When the (001) surface plane of Ta2MoO6 [P42/mnm, No. 136] (17.0 Å slab) is calculated with r²SCAN, the specific surface energy is 2.43 J/m2.
We ran r²SCAN on the (110) surface plane of titanite-type CaGe2O5 [C2/c, No. 15] (terminated by O over CaGeO) and found that its specific surface energy is 1.08 J/m2.
When the (01-12) surface plane of La2Ni17 [R-3m, No. 166] is calculated with r²SCAN, the specific surface energy is 1.99 J/m2.
We ran HSE06 on the (010) surface plane of Ba2SrPd [Immm, No. 71] (6.1 Å slab) (remark: doubtful: it includes the strain energy of another functional's geometry) and found that its specific surface energy is 0.34 J/m2.
We ran r²SCAN on the (110) surface of InSnTaO6 [P42nm] and found that its specific surface energy is 1.26 J/m2.
When the (102) surface of Ni6RuZn [I41/amd] is calculated with r²SCAN, the specific surface energy is 2.02 J/m2.
We ran PBEsol+D4 on the (100) surface of UPS [P4/nmm] (5.6 Å film) (remark: doubtful: it includes the strain energy of another functional's geometry) and found that its specific surface energy is 1.83 J/m2.
We ran r²SCAN on the (231) surface plane of Ni4Ir [I4/m, No. 87] and found that its specific surface energy is 2.37 J/m2.
When the (101) surface plane of FeB-type YNi [Pnma, No. 62] (spin-unpolarized) is calculated with r²SCAN, the specific surface energy is 1.25 J/m2.
When the (10-10) surface of Ca3PtAl3Sn2 [P-62m] (12.5 Å film) is calculated with r2SCAN+SOC (remark: doubtful: it includes the strain energy of another functional's geometry), the specific surface energy is 0.90 J/m2.
We ran SevenNet-0 (machine-learned potential) on the (100) surface plane of V8Mo [I4/mmm, No. 139] (17.9 Å slab) and found that its specific surface energy is 3.00 J/m2.
When the (210) surface plane of cubic perovskite BaNbO3 is calculated with r²SCAN, the specific surface energy is 1.46 J/m2.
When the (100) surface plane of LiAuTe [F-43m, No. 216] (alternative termination) is calculated with r2SCAN+rVV10, the specific surface energy is 0.85 J/m2.
When the (100) surface plane of LaBiTe [Pnma, No. 62] (4.0 Å slab) is calculated with PET-OMAD-S (machine-learned potential), the specific surface energy is 0.77 J/m2.
When the (100) surface plane of YZrNi2 [P21/m, No. 11] (spin-unpolarized) is calculated with r²SCAN, the specific surface energy is 1.28 J/m2.
When the (110) surface plane of LiLa2AgO4 [P4/mmm, No. 123] is calculated with r²SCAN (remark: may be polar), the specific surface energy is 1.46 J/m2.
When the (110) surface plane of HfTaW2Si2 [Fmm2, No. 42] (8.7 Å slab) is calculated with PET-OMAD-S (machine-learned potential), the specific surface energy is 2.57 J/m2.
We ran GGA-PBEsol on the (0001) surface plane of LiMgSc5V2N8 [P3m1, No. 156] and found that its specific surface energy is 0.34 J/m2.
We ran r²SCAN on the (001) surface plane of Dy2NiSn6 [Cmmm, No. 65] (terminated by half a plane of Dy2Sn2 over NiSn4) and found that its specific surface energy is 1.11 J/m2.
When the (110) surface plane of NbCoIrZn [F-43m, No. 216] (terminated by NbCoIrZn over NbCoIrZn) is calculated with r²SCAN, the specific surface energy is 2.37 J/m2.
When the (01-18) surface plane of Zr2AsS [R3m, No. 160] is calculated with r²SCAN, the specific surface energy is 0.94 J/m2.
We ran LDA on the (11-24) surface plane of BaPdZn [P63/mmc, No. 194] and found that its specific surface energy is 0.76 J/m2.
We ran r²SCAN on the (100) surface plane of Sr2Si5N8 [Pmn21, No. 31] and found that its specific surface energy is 1.98 J/m2.
We ran r²SCAN on the (001) surface plane of MnFeGa [Pnma, No. 62] and found that its specific surface energy is 1.67 J/m2.
When the (100) surface of Rb2CaCl2I2 [I4/mmm] (8.0 Å film) is calculated with HSEsol (remark: doubtful: it includes the strain energy of another functional's geometry), the specific surface energy is 0.20 J/m2.
When the (010) surface plane of YAuIn2 [Cmcm, No. 63] is calculated with r²SCAN, the specific surface energy is 0.74 J/m2.
When the (110) surface of CaPb3Se4 [Cmmm] is calculated with r2SCAN+rVV10, the specific surface energy is 0.51 J/m2.
When the (10-14) surface plane of gallium(III) selenide [R-3c, No. 167] is calculated with r²SCAN, the specific surface energy is 0.10 J/m2.
When the (110) surface plane of Mg16S15Cl [I-43m, No. 217] is calculated with r²SCAN, the specific surface energy is 0.58 J/m2.
We ran r2SCAN+rVV10 on the (112) surface plane of AgBi7O8Cl8 [P4mm, No. 99] and found that its specific surface energy is 0.60 J/m2.
We ran GGA-PBEsol on the (001) surface plane of BaAgSn [P213, No. 198] (14.5 Å slab) and found that its specific surface energy is 0.59 J/m2.
We ran r²SCAN on the (010) surface plane of Cu2Te3 [Pmma, No. 51] and found that its specific surface energy is 0.21 J/m2.